Q: What does r2SCAN+rVV10 give for AgSc2O2(PO4) (P-1)?
A: The cell volume V (Z = 2) is 233.0 Å³ and the volume per atom is 11.65 Å³.

Task: estimate the HSE06 result for tetragonal AlGaIr₄Mn₂ (P4/mmm).
Answer: cell volume V 110.9 Å³ and number of formula units Z 1

Q: What does r2SCAN+U give for FeNbO4 (P212121)?
A: The cell volume V is 264.2 Å³, the number of atoms in the cell is 24 and the volume per atom is 11.01 Å³.

Q: What does EAM (force field) give for PtAuAg2 (R-3m)?
A: The cell volume V (hexagonal axes) is 192.8 Å³ and the number of atoms in the cell is 12.

Task: estimate the MACE-MPA-0 (machine-learned potential) result for Rb2KCu3AsP (R3m).
Answer: cell volume V (hexagonal axes, Z = 3) 648.5 Å³ and volume per atom 27.02 Å³

Task: estimate the PET-OMat-S (machine-learned potential) result for orthorhombic As₂LaLiV (Pmmm).
Answer: cell volume V (Z = 1) 99.03 Å³

Q: What does SOGGA11 give for orthorhombic CoNbNi₂Si₅ (Imm2)?
A: The cell volume V is 257.8 Å³, the number of atoms in the cell is 18 and the volume per atom is 14.32 Å³.

Q: What does r2SCAN give for rhombohedral GeMgO₆Sn₂ (R3)?
A: The cell volume V (hexagonal axes, Z = 3) is 368.4 Å³.

Task: estimate the vdW-DF2 result for orthorhombic In₂Te₃ (Imm2).
Answer: cell volume V (10 atoms) 413.1 Å³

Task: estimate the r2SCAN+SOC result for tetragonal GaLiS₂ (I4̄2d).
Answer: cell volume V (Z = 4) 319.6 Å³

Task: estimate the SevenNet-l3i5+D3(BJ) (machine-learned potential) result for orthorhombic GeO₄Si (Cmmm).
Answer: cell volume V 103.6 Å³ and number of formula units Z 2

Task: estimate the r2SCAN result for tetragonal GePrSc (I4/mmm).
Answer: cell volume V 303.2 Å³ and number of formula units Z 4